Calculated properties

trigonal scandium gallium antimonide ScGaSb2 in P3m1, #156
functional: optB88-vdW
cell volume V (4 atoms): 131.7 Å³
volume per atom: 32.92 Å³

tetragonal tin silicide SnSi7 in I-42m, #121
functional: PBE
cell volume V: 352.4 Å³
number of formula units Z: 2
volume per atom: 22.03 Å³

cubic bismuth tin oxide Bi12SnO20 in I23, #197
functional: MACE-MPA-0 (machine-learned potential)
cell volume V (Z = 2): 1124 Å³

monoclinic lanthanum ruthenium vanadium oxide La2RuVO6 in P2_1/c, #14
functional: r2SCAN
cell volume V (Z = 2): 243.8 Å³

hexagonal intermetallic Pt3Zn in P-6m2, #187
functional: LDA
cell volume V: 56.92 Å³
number of formula units Z: 1

Cd4FeOTe3Se in P1
functional: SevenNet-l3i5 (machine-learned potential)
cell volume V (Z = 1): 286.8 Å³

tetragonal AsTe3 in P4/mmm, #123
functional: r2SCAN
cell volume V (4 atoms): 116.8 Å³

galena (PbS) in Fm-3m, #225
functional: PBE
cell volume V: 220.2 Å³
number of atoms in the cell: 8

CuGaTe2 in R-3m
functional: PBE
cell volume V (hexagonal axes): 276.2 Å³
number of formula units Z: 3

trigonal intermetallic K2Pt3 in P-3m1, #164
functional: r2SCAN+rVV10
cell volume V: 174.4 Å³
number of atoms in the cell: 5

orthorhombic Cu3TeF8 in C222, #21
functional: r2SCAN
cell volume V (Z = 2): 360.0 Å³

DyAsTe in Pnma
functional: vdW-DF-cx
cell volume V: 292.6 Å³
number of formula units Z: 4
volume per atom: 24.38 Å³